Within PBEsol+DMFT, ZrCo2Si2 (space group I4/mmm) is found to have an electronic heat capacity coefficient γ of 7.530 mJ/(mol K²).

Zr2TaAl2 (space group P4/mbm) was studied in DFT-r2SCAN, where its energy above hull equals 116 meV/atom, its cohesive energy equals 5.64 eV/atom, its states at Fermi level equals 0.74 per eV per atom, its unenhanced Sommerfeld coefficient equals 8.65 mJ/(mol K²), its density equals 7.16 g/cm³ and its formation energy with spin-orbit coupling equals -0.334 eV/atom.

Within r²SCAN+rVV10, MgZnSe2 (space group R3m) is found to have an isochoric heat capacity (50 K) of 31.2 J/(mol K), an isochoric heat capacity (100 K) of 61.2 J/(mol K), an isochoric heat capacity (200 K) of 85.6 J/(mol K), an isochoric heat capacity (298 K) of 92.8 J/(mol K), an isochoric heat capacity (600 K) of 98.0 J/(mol K) and an isochoric heat capacity (1000 K) of 99.2 J/(mol K).

Au6ZnGa2 (space group C2/m) was studied in DFT-r2SCAN, where its energy above hull equals 79 meV/atom, its cohesive energy equals 3.17 eV/atom, its states at Fermi level equals 0.26 per eV per atom, its unenhanced Sommerfeld coefficient equals 5.49 mJ/(mol K²), its density equals 13.59 g/cm³ and its formation energy with spin-orbit coupling equals -0.092 eV/atom.

SrAg3Cd2 (space group P6/mmm) was studied in DFT-r2SCAN, where its energy above hull equals 2 meV/atom, its cohesive energy equals 2.32 eV/atom, its states at Fermi level equals 0.33 per eV per atom, its unenhanced Sommerfeld coefficient equals 4.74 mJ/(mol K²) and its density equals 7.71 g/cm³.

Within r²SCAN+rVV10, PtAuTe4 (space group C2/m) is found to have an energy above hull of 9 meV/atom, a cohesive energy of 3.57 eV/atom, a states at Fermi level of 0.36 per eV per atom, an unenhanced Sommerfeld coefficient of 5.10 mJ/(mol K²), a density of 9.79 g/cm³ and a formation energy with spin-orbit coupling of -0.225 eV/atom.

MgRuSn (space group Pmmm) was studied in PBEsol+DMFT, where its electronic heat capacity coefficient γ equals 3.579 mJ/(mol K²).

NbWSi2C4 (space group P3m1) was studied in PBEsol+DMFT, where its electronic heat capacity coefficient γ equals 6.312 mJ/(mol K²).